We ran r²SCAN on MgCu6Zn5 (Cmmm) and found that its average Mg Bader charge is 1.59 e, its average Cu Bader charge is -0.34 e and its average Zn Bader charge is 0.10 e.